Formula  Symmetry  System  Method  Remark  Result
thallium hexachlorostannate (Tl₂SnCl₆)  Fm3̄m, #225  -1.5% equibiaxial strain in (001)  DFT-PBEsol  -  ρ_calc 5.197 g/cc; nearest-neighbor distance averaged over all atoms 2.658 angstrom; smallest first-neighbour distance of chlorine 2.431 angstrom; longest Cl–neighbour distance in the first coordination sphere 2.448 angstrom; strain along the (001) plane normal 1.542 %
Fe₇Pt  I4/mmm, #139  -  DFT-PBEsol  -  ρ_calc 10.31 g/cc; nearest-neighbor distance averaged over all atoms 2.461 angstrom; lattice constant a 4.043 angstrom; c lattice constant 11.55 angstrom; average distance from the Pt site to its 8 nearest neighbors 2.524 angstrom
amorphous Mg₀.₅Si₀.₅O₁.₂₅N₀.₁₇  -  -  a learned potential  -  volumetric mass density 2.718 g/cc; atomic number density ρ0 81.527 atoms/nm³; mean coordination number (CN) of cations 4.398
BiO₅Tc  P1̄, #2  -  r2SCAN+rVV10  -  ρ_calc 5.85 g/cc; E_hull (compound itself excluded from the hull) -27 meV per atom; energy of cohesion 4.82 eV/atom
Fe₈HfSe₁₅  P1, #1  -  DFT-r2SCAN  -  ρ_calc 5.52 g/cc; E_hull (compound itself excluded from the hull) 187 meV per atom; energy of cohesion 3.73 eV/atom
amorphous MgO-doped SiO₂ (22 mol% MgO)  -  -  r2SCAN+rVV10  a learned potential made the glass  density d 2.31 g/cc
Ge₂Pa  Cmcm, #63  -  DFT-r2SCAN  -  ρ_calc 9.77 g/cc; E_hull (compound itself excluded from the hull) 44 meV per atom; energy of cohesion 5.12 eV/atom; DOS at the Fermi level 0.89 per eV per atom
Fe₁₃La₆Sn  I4/mcm, #140  -  DFT-r2SCAN  -  ρ_calc 6.88 g/cc